compound	space group	theory	remark	result
ZnHgS2	Pmn21	PET-MAD-S 1.6 (machine-learned potential)	-	unit cell volume 180.7 Å³; number of formula units Z 2
Mn3Al2B2	Cmmm	r2SCAN meta-GGA	-	unit cell volume 152.9 Å³; number of formula units Z 2; volume per atom 10.92 Å³
NbRuPd	P63/mmc	DFT (PBEsol)	-	unit cell volume 90.68 Å³; number of formula units Z 2
CsHg2Se3	C2	r2SCAN+rVV10	-	unit cell volume (Z = 4) 789.6 Å³
PtSe	R3m	HSE06 hybrid DFT	-	unit cell volume (hexagonal axes) 341.1 Å³; number of atoms in the cell 18
InGaSb2	R3m	r2SCAN meta-GGA	-	unit cell volume (hexagonal axes) 768.8 Å³; number of formula units Z 6; volume per atom 32.03 Å³
Ca3Cd2Se4Te	Cm	r2SCAN meta-GGA	-	unit cell volume (Z = 2) 527.7 Å³
RhPt2	P-3m1	DFT-LDA	-	unit cell volume 42.77 Å³; number of atoms in the cell 3
antiperovskite Sr3PbO	-	MACE-MPA-0 (machine-learned potential)	-	unit cell volume (5 atoms) 139.8 Å³; volume per atom 27.96 Å³
Ta2MoCo	P4/mmm	BEEF-vdW	-	unit cell volume (4 atoms) 62.82 Å³
Nb5CuAl4	P4/mmm	DFT (PBEsol)	-	unit cell volume (Z = 1) 160.0 Å³
Zn2SO	P-4m2	PET-OMAD-S (machine-learned potential)	-	unit cell volume 60.57 Å³; number of atoms in the cell 4
ScLuO3	P3m1	PET-OMat-S (machine-learned potential)	-	unit cell volume (5 atoms) 60.02 Å³
RuRhNiAl3	P4mm	DFT-LDA	-	unit cell volume 74.71 Å³; number of atoms in the cell 6
CeBeSi2	Cmcm	r2SCAN meta-GGA	-	unit cell volume (16 atoms) 273.8 Å³
Sc3Al	Pm-3m	vdW-DF2	-	unit cell volume 88.24 Å³; number of formula units Z 1; volume per atom 22.06 Å³
Sb2SiTe5	P-3	r2SCAN+rVV10	-	unit cell volume 1555 Å³; number of formula units Z 6
Cu4UO5	I4/m	r2SCAN+U	-	unit cell volume 218.0 Å³; number of formula units Z 2; volume per atom 10.90 Å³
FeCo4Ni	P6/mmm	DFT (PBEsol)	-	unit cell volume 64.03 Å³; number of formula units Z 1
MgCdBe2Se4	I-42m	r2SCAN+rVV10	-	unit cell volume 347.4 Å³; number of formula units Z 2; volume per atom 21.71 Å³
Cu2SbPS6	Cm	HSE06 hybrid DFT	-	unit cell volume 485.0 Å³; number of formula units Z 2
Ag2CuO4	P21/c	HSE06 hybrid DFT	-	unit cell volume 169.1 Å³; number of formula units Z 2
Sc2Ir2B	Pmmm	r2SCAN meta-GGA	-	unit cell volume 290.4 Å³; number of formula units Z 4; volume per atom 14.52 Å³
Ag2Al2Se3Te	C2	DFT (PBEsol)	doubtful: two programs disagree under PBEsol	unit cell volume (16 atoms) 406.7 Å³
NaAuF4	C2/m	r2SCAN meta-GGA	-	unit cell volume 182.5 Å³; number of formula units Z 2
PbB4O7	Pmn21	r2SCAN meta-GGA	-	unit cell volume (Z = 2) 205.9 Å³
CdZn3Si4As8	P-4	r2SCANh	-	unit cell volume (16 atoms) 351.8 Å³
SrYAu2	P4/mmm	r2SCAN meta-GGA	-	unit cell volume (4 atoms) 101.3 Å³
ZnInAlO4	Imma	DFT (PBEsol)	-	unit cell volume 310.0 Å³; number of formula units Z 4; volume per atom 11.07 Å³
AgCs2GaF6	P-3m1	r2SCAN meta-GGA	-	unit cell volume 204.0 Å³; number of formula units Z 1
PbZnS2	P4/mmm	SOGGA	-	unit cell volume 83.25 Å³; number of atoms in the cell 4
Sm2CoCrO6	P21/m	r2SCAN meta-GGA	-	unit cell volume 219.0 Å³; number of formula units Z 2